Simulation summary

magnesium telluride (F-43m) by r2SCAN meta-GGA => γ_(001) for the most stable termination 0.566 J/m2